compound; symmetry; system; functional; result
Sc₃AlN₄ (scandium aluminum nitride); P4/mmm, tetragonal; neutral O at an interstitial site (Oᵢ), 32-site supercell; GGA-PBEsol; largest host-atom relaxation distance 0.685 Å
LiAg₂VO₄ (lithium silver vanadium oxide); I-4, tetragonal; -; r²SCAN; volume 13 Å^3/atom
NaTlO₂ (sodium thallium oxide); R-3m, rhombohedral; ε_biax = -2% in the (0001) plane; PET-MAD-S 1.6 (machine-learned potential); "mean κ_lat (T = 300 K) 6.788 W m-1 K-1; lattice thermal conductivity perpendicular to the c axis at 300 K 7.852 W m-1 K-1; κ_ph ∥ c at 300 K 4.659 W m-1 K-1; average κ_L at 300 K (isotopically pure) 6.798 W m-1 K-1"
Na2O; Fm-3m; -3% uniaxial strain along [001]; LAK; conduction-band effective mass 0.37 m_e